First-principles data

## Zn3SeS2 in Cc, interstitial S
r2SCAN with HSE06 band edges results
zero-phonon line (ZPL) for electron capture at q = +1: 2.34 eV
reorganisation energy λ for electron capture by a centre of charge +1: 0.37 eV
average vibrational quantum for electron capture by a centre of charge +1: 36 meV
classical barrier height Eb for radiationless electron capture at defect charge +1: 2.62 eV
PL band maximum ħω_max for radiative capture of a CBM electron in charge state +1: 1.97 eV
full width at half maximum of the emission band at 300 K for electron capture at charge +1: 0.35 eV

## tetragonal AgAlS2(101) covered by rhombohedral MoS2(0001)
r2SCAN+rVV10 results
ideal work of separation (W_sep): 0.31 J m-2
shortest distance across the interface: 2.70 Å
interfacial dipole: -0.29 eV

## Bi2 Ge2 Zr5 in Cmce
r2SCAN+rVV10 results
elastic shear modulus: 33 GPa
tensile modulus: 90 GPa

## Te5 Ti4 in C2/m
r2SCAN+rVV10 results
density: 6.22 g/cm³
ΔE vs. competing phases: 19 meV atom⁻¹
energy of cohesion: 4.42 eV atom⁻¹
electronic DOS g(EF): 0.54 per eV per atom

## Al4 Co25 in I-43m
DFT-r2SCAN results
elastic shear modulus: 54 GPa

## Ca1 Ge2 Pt1 Si1 in I4mm
DFT (LDA) results
frequency of the lowest Γ-point optical mode (negative values denote imaginary frequencies): 101.8 1/cm

## Cs2 Te5 in Cmcm
r2SCAN+rVV10 results
Pugh ratio (K/G): 2.14
longitudinal elastic wave velocity (vl): 2.33 km/s
sound velocity vT (shear mode): 1.25 km/s
average sound velocity: 1.40 km/s
θD: 120 K
minimum lattice thermal conductivity: 0.22 W/(m K)

## Ag1 O6 Sc1 Si2 in C2/c
DFT-r2SCAN results
V/N: 11.7 Å^3/atom

## P-3m1 SnS2(0001) on R-3m Tl2O(0001)
r2SCAN+rVV10 results
ideal work of separation (W_sep): 0.36 J m-2
shortest distance across the interface: 3.77 Å
interfacial dipole: 0.36 eV

## WO3(−101) covered by Bi(0001)
r2SCAN+rVV10 results
remark: this method failed a lab check: a work of adhesion's change between two substrates
separation work: 0.41 J m-2
work of adhesion (limited to the metal's work of cohesion): 0.41 J m-2

## PdAsS in P213, (001) surface, 5.9 Å film
v2-sregTM results
density of states within about 0.2 eV of the Fermi energy: 0.456 states/eV per atom

## O2 Ra1 Rb2 in P2_1/c
r2SCAN+rVV10 results
shortest Ra–O bond length: 2.53 Å
shortest Rb–O bond length: 2.76 Å

## Fe1 Ga1 Mn1 Mo1 in F-43m
DFT-r2SCAN results
reflectance at 589 nm: 65.58 %
real part of the complex refractive index at 589 nm: 5.987
extinction coefficient k at 589 nm: 4.557
real part of the complex refractive index at 193 nm: 1.287
extinction coefficient k at 193 nm: 1.964

## Se5 Sn1 in C2/m
r2SCAN+rVV10 results
elastic shear modulus: 18 GPa
tensile modulus: 46 GPa

## Ba2AgAuO4 in C2/m, +2.25% shear strain between [100] and [001]
DFT-HSE06 results
calculated energy gap: 2.15 eV

## Bi1 Cl6 Cr1 K1 in C2/c
r2SCAN+U+rVV10 results
CBM effective mass: 7.20 m_0